With DFT (r2SCAN), we obtain for the (131) surface of orthorhombic Fe1 Ir5 (Cmmm) an E_surf of 2.43 J/m².

With r2SCAN with HSE06's shift, we obtain for amorphous Ge32Se30S28Te10 (remark: a learned potential made the glass; this method failed a lab check: Tauc gap, between like materials) a calculated optical band gap (Tauc) of 1.503 eV.

With DFT (r2SCAN), we obtain for tetragonal Ag1 Pd3 Sn4 Y2 (P-4m2) a N(E_F) of 0.41 per eV per atom.

Calculations on orthorhombic Ba1 Cu1 In1 S3 (Pmn2_1) with hybrid DFT (HSE06) yield a calculated band-gap energy of 1.87 eV.

Calculations on triclinic C2H4CuN8O2 (P-1) with r2SCAN+rVV10 yield a μ_Cu of 0.71 μ_B.

With r2SCAN+rVV10, we obtain for monoclinic As1 Se1 Sn4 Te2 (P2/m) a centroid of the occupied As 4p PDOS (E_F = 0) of -3.00 eV, a n(Te 5s) per atom summed over filled states of 1.8, a centroid of the occupied Te 5s PDOS (E_F = 0) of -11.43 eV, a n(Te 5p) per atom summed over filled states of 4.3, a centroid of the occupied Te 5p PDOS (E_F = 0) of -2.98 eV and a n(Se 4p) per atom summed over filled states of 4.5.

With r2SCAN+rVV10, we obtain for monoclinic Br8 Cd2 Tc1 (C2/m) a ΔE_hull of 22 meV per atom, an E_coh of 2.73 eV/atom and a calculated density of 4.89 g/cm3.

Calculations on orthorhombic Ge2 K2 O6 Zn1 (C222_1) with DFT (r2SCAN) yield an effective electron mass in the c direction of 0.41 m_0, a b-axis electron effective mass of 0.43 m_0 and a m_e* along a of 0.45 m_0.

Calculations on monoclinic Ti2 V1 Zn2 (C2/m) with DFT (r2SCAN) yield a plasma frequency ω_p of 2.60 eV, a Fermi velocity v_F (rms) of 2.39 ×10⁵ m/s, a ρλ of 19.0 ×10⁻¹⁶ Ω m², a smallest principal plasma frequency of 2.04 eV, a maximum plasma frequency of 3.28 eV and a ρλ product along the best axis of 12.1 ×10⁻¹⁶ Ω m².

With r2SCAN with HSE06 band edges, we obtain for hydrogen in an interstitial position (H_{i}) in triclinic ordered Ge0.1875Si0.8125 (P1) a trap level E_t − E_v (+/-) of 0.68 eV and a trap depth E_c − E_t (+/-) of 0.42 eV.

With DFT (r2SCAN), we obtain for the (110) surface of tetragonal Ge1 Pt3 (I4/mcm) (outermost layer Pt, subsurface 2 Pt) a work function φ of 5.46 eV.

Calculations on tetragonal Al1 Au1 Ni2 (P4/mmm) (using the Ni2AuGa cell parameters) with OFR2 (remark: doubtful: the average over energy may be far from the value at the Fermi level itself, and can even change the other way) yield a mean density of states in a window of roughly ±0.2 eV centred on E_F of 0.387 states/eV per atom.

With DFT (r2SCAN), we obtain for orthorhombic Cr1 Ru1 V4 (Cmmm) an ε′(633 nm) of 7.9 and an imaginary part of the dielectric function at 633 nm of 37.

Calculations on monoclinic C3 Hf2 V4 Zn3 (C2/c) with DFT (r2SCAN) yield a n(Hf 5d) per atom summed over filled states of 3.2, a centroid of the occupied Hf 5d PDOS (E_F = 0) of -2.81 eV, a n(V 3d) per atom summed over filled states of 3.9, a centroid of the occupied V 3d PDOS (E_F = 0) of -2.39 eV, a n(Zn 3d) per atom summed over filled states of 9.9 and a centroid of the occupied Zn 3d PDOS (E_F = 0) of -7.18 eV.

Calculations on Pt4SeS3 (P-4m2) with hybrid DFT (HSE06) yield a calculated band-gap energy of 1.56 eV.

With rSCAN, we obtain for hexagonal Al3 Cu1 Sc3 Si2 (P-62m) a mean density of states in a window of roughly ±0.2 eV centred on E_F of 0.481 states/eV per atom.